Simulation summary

We ran HSE06 + SOC on monoclinic KC3O4N3 in C2/m and found that its intrinsic Seebeck coefficient at 900 K with DOS scattering is 420 uV/K. We ran HSE06 + SOC on orthorhombic AgPS in Pnma and found that its intrinsic Seebeck coefficient at 600 K with DOS scattering is 476 uV/K and its intrinsic Seebeck coefficient at 900 K with DOS scattering is 245 uV/K.